{"formula": "In3Ga2Sb3As2", "sg": "Imm2", "xc": "DFT (PBEsol)", "unit cell volume [Å³]": 590.6, "number of atoms in the cell": 20}